r2SCAN meta-GGA run on SrIr3B2 (P6/mmm, no. 191) finished: volume of the conventional unit cell (Z = 1) = 82.14 Å³, volume per atom = 13.69 Å³
DFT (PBEsol) run on CoRhAl6 (R3m, no. 160) finished: volume of the conventional unit cell (hexagonal axes) = 353.7 Å³, number of formula units Z = 3
r2SCAN meta-GGA run on Gd15YO20Se4 (Pm, no. 6) finished: volume of the conventional unit cell (Z = 1) = 638.8 Å³, volume per atom = 15.97 Å³
r²SCAN+rVV10 run on RuSe2O6 (Imm2) finished: volume of the conventional unit cell (Z = 2) = 232.9 Å³
DFT (PBE) run on Cs3KAg2SbBi (Pm) finished: volume of the conventional unit cell (8 atoms) = 342.4 Å³, volume per atom = 42.80 Å³
r2SCAN meta-GGA run on Ni3Pt (Cmcm, no. 63) finished: volume of the conventional unit cell = 191.5 Å³, number of formula units Z = 4
MACE-MPA-0 (machine-learned potential) run on BaSrTi2O6 (R3m) finished: volume of the conventional unit cell (hexagonal axes) = 387.8 Å³, number of atoms in the cell = 30
DFT (PBEsol) run on AgCd2AlSe4 (I-42m, no. 121) finished: volume of the conventional unit cell (Z = 2) = 416.7 Å³, volume per atom = 26.04 Å³
r2SCAN meta-GGA run on BaHfF6 (P4_2/mcm, no. 132) finished: volume of the conventional unit cell (16 atoms) = 271.8 Å³, volume per atom = 16.99 Å³
PET-MAD-S 1.6+D3(BJ) (machine-learned potential) run on Ga3Al2Sb5 (C2) finished: volume of the conventional unit cell = 573.8 Å³, number of atoms in the cell = 20
PET-OMAD-S (machine-learned potential) run on bcc Ba finished: volume of the conventional unit cell (2 atoms) = 116.3 Å³
SevenNet-0+D3(BJ) (machine-learned potential) run on CaPbF4 (P4/nmm) finished: volume of the conventional unit cell = 187.7 Å³, number of formula units Z = 2
DFT (PBE) run on LaBiAl2O6 (P4_2/mcm, no. 132) finished: volume of the conventional unit cell (20 atoms) = 221.6 Å³
CHGNet 0.3.0 (machine-learned potential) run on CuSn4 (Ccce, no. 68) finished: volume of the conventional unit cell = 495.1 Å³, number of formula units Z = 4
DFT (PBE) run on RuFeNiAl (F-43m, no. 216) finished: volume of the conventional unit cell (16 atoms) = 203.6 Å³
DFT (PBE) run on HfTi2SnS8 (C2/m, no. 12) finished: volume of the conventional unit cell (Z = 2) = 530.2 Å³